calcium hafnium nitride CaHfN2 [R-3m, rhombohedral] by PET-OMAD-S (machine-learned potential) -> average volume per atom 12.7 A^3/atom
La-Y-In compound LaY2In6 [P6/mmm, hexagonal] by r²SCAN -> number of electrons in occupied 5d states per La atom 2.4, occupied La 5d band centre relative to EF -1.96 eV, number of electrons in occupied 4f states per La atom 0.1, occupied La 4f band centre relative to EF -1.37 eV, number of electrons in occupied 4d states per Y atom 2.1, occupied Y 4d band centre relative to EF -1.92 eV
orthorhombic BaO3Si, substitutional N on the O site (N_O), site 4a at 0.18 0.28 0.54 by HSE -> ZPL energy for electron capture by the 0 charge state 4.14 eV, lattice relaxation energy for electron capture by the 0 charge state 1.30 eV, average phonon energy for electron capture in charge state 0 78 meV, lower bound on the HR factor for electron capture at charge 0 16.6, classical CC-diagram barrier to nonradiative electron trapping by a defect of charge 0 1.56 eV, PL peak position for radiative electron capture by the 0 charge state 2.84 eV
lutetium nickel boride Lu5Ni19B6 [P6/mmm, hexagonal] by r²SCAN -> number of electrons in occupied 5d states per Lu atom 2.3, occupied Lu 5d band centre relative to EF -3.25 eV, number of electrons in occupied 4f states per Lu atom 14, occupied Lu 4f band centre relative to EF -4.60 eV, number of electrons in occupied 3d states per Ni atom 8.8, occupied Ni 3d band centre relative to EF -2.33 eV
Y-Ag-Ga compound Y5Ag4Ga [P4/mmm, tetragonal] by r²SCAN -> rigidity modulus 31.8 GPa, Young's modulus of elasticity 83.1 GPa, Poisson ratio (ν) 0.31, ρ 6.65 g cm⁻³, modulus of hydrostatic compression 72.0 GPa, A^U 0.19
Br2F10Ge [P2_1/c, monoclinic], (0 1 0) surface, F-terminated, with F and Br beneath by r2SCAN+rVV10 -> surface energy 0.13 J m⁻²
potassium silver nickel fluoride K3Ag2NiF9 [P-3m1, trigonal] by r2SCAN+U -> spin polarization at the Fermi level -100 %
C [Fd-3m], Be on C's site next to interstitial C by r²SCAN (remark: Be_C–C_i(+2) has rearranged away from the named sites) -> metastable (+2/+1) charge transition level above the VBM 2.20 eV